DFT results

- Ag1 Na1 S4 Sn1 Zn1 (space group I-4, tetragonal), biaxial ε<sub>∥</sub> = +2%, (100) plane: DFT-PBEsol calculated E<sub>g</sub>^dir 0.773 eV